Calculated properties

Ti$_{4}$GaAlO$_{2}$ (No. 187) by r2SCAN -> product of resistivity and electron mean free path along the least favourable axis 38.6 ×10⁻¹⁶ Ω m²
TaWB$_{2}$ (No. 26) by r2SCAN -> product of resistivity and electron mean free path along the least favourable axis 11.4 ×10⁻¹⁶ Ω m²